With r2SCAN, we obtain for Be on B's site next to Mg on B's site in BN in F-43m a minimum computed energy of the pair at 3.61 Å relative to the pair at its shortest separation (total charge -2) of -0.22 eV.
With HSE06, we obtain for Au2HgSiS2Se2 in Fmm2 (on the lattice of Ag2HgSiS2Se2) a theoretical direct band gap of 0.424 eV.